Calculated properties

| crystal | space group | functional | result |
|---|---|---|---|
| tetragonal Y₂O₃ | P4̄2₁c | GGA-PBEsol | unit-cell volume 350.8 Å³; number of atoms in the cell 20; volume per atom 17.54 Å³ |
| orthorhombic LuFeO3 | Pnma | GGA-PBE | unit-cell volume (Z = 4) 222.8 Å³ |
| monoclinic Zr₂SnO₅ | P2₁ | r²SCAN | unit-cell volume 426.9 Å³; number of formula units Z 4; volume per atom 13.34 Å³ |
| PtNiGe2Si2 | R-3m | HISS | unit-cell volume (hexagonal axes) 276.1 Å³; number of atoms in the cell 18 |